Calculations on La<sub>3</sub>Cu<sub>3</sub>Bi<sub>4</sub> (I-43d, cubic) (at a temperature of 300 K) with r2SCAN+rVV10 yield an upper cut-off frequency enclosing 50% of the integrated spectral thermal conductivity κ(ω) of 42 cm⁻¹ and an upper cut-off frequency enclosing 90% of the integrated spectral thermal conductivity κ(ω) of 88 cm⁻¹.
Calculations on 6H-BaTcO3 (P63/mmc) (at 600 K) with DFT (r2SCAN) yield an upper cut-off frequency enclosing 50% of the integrated spectral thermal conductivity κ(ω) of 60 cm⁻¹ and an upper cut-off frequency enclosing 90% of the integrated spectral thermal conductivity κ(ω) of 206 cm⁻¹.
With DFT (r2SCAN), we obtain for LaMg<sub>2</sub>ZnP<sub>3</sub> (P6<sub>3</sub>/mmc, hexagonal) (at a temperature of 600 K) an upper cut-off frequency enclosing 50% of the integrated spectral thermal conductivity κ(ω) of 62 cm⁻¹ and an upper cut-off frequency enclosing 90% of the integrated spectral thermal conductivity κ(ω) of 169 cm⁻¹.
With DFT (r2SCAN), we obtain for LiSr<sub>3</sub>Be<sub>3</sub>(BO<sub>3</sub>)<sub>3</sub>F<sub>4</sub> (R3m, rhombohedral) (at a temperature of 600 K) an upper cut-off frequency enclosing 50% of the integrated spectral thermal conductivity κ(ω) of 63 cm⁻¹ and an upper cut-off frequency enclosing 90% of the integrated spectral thermal conductivity κ(ω) of 527 cm⁻¹.
Calculations on BaSrTe4 (P4/nbm) (at 300 K) with r2SCAN+rVV10 yield an upper cut-off frequency enclosing 50% of the integrated spectral thermal conductivity κ(ω) of 36 cm⁻¹ and an upper cut-off frequency enclosing 90% of the integrated spectral thermal conductivity κ(ω) of 77 cm⁻¹.
With r2SCAN+rVV10, we obtain for Rb<sub>4</sub>La<sub>3</sub>YS<sub>8</sub> (R-3m, rhombohedral) (at a temperature of 600 K) an upper cut-off frequency enclosing 50% of the integrated spectral thermal conductivity κ(ω) of 41 cm⁻¹ and an upper cut-off frequency enclosing 90% of the integrated spectral thermal conductivity κ(ω) of 95 cm⁻¹.
With DFT (r2SCAN), we obtain for PdAlCrO6 (P42nm) (at 300 K) an upper cut-off frequency enclosing 50% of the integrated spectral thermal conductivity κ(ω) of 95 cm⁻¹ and an upper cut-off frequency enclosing 90% of the integrated spectral thermal conductivity κ(ω) of 209 cm⁻¹.
Calculations on AlMnLa3Se7 (P63, No. 173) (at 300 K) with r2SCAN+rVV10 yield an upper cut-off frequency enclosing 50% of the integrated spectral thermal conductivity κ(ω) of 30 cm⁻¹ and an upper cut-off frequency enclosing 90% of the integrated spectral thermal conductivity κ(ω) of 80 cm⁻¹.